Calculated properties

formula	space group	system	theory	result
La5V3O7Se6	Pmmn	-	r²SCAN	magnetic moment 0.19 μB/atom
CaGe(BO₃)₂	R3̄, No. 148	substitutional Sb impurity at the Ge site	r²SCAN with HSE06 band edges	emission width at 300 K (hole capture at charge -1) 0.83 eV